Simulation summary

| compound | symmetry | case | method | result |
|---|---|---|---|---|
| Hf2CoIrSb2 | #6 | - | r2SCAN | electron effective mass 2.00 mₑ |
| (1 0 0) Sc2ZrCu surface | #123 | outermost layer 2 Sc, subsurface ZrCu | r2SCAN | vacuum work function 3.1 eV |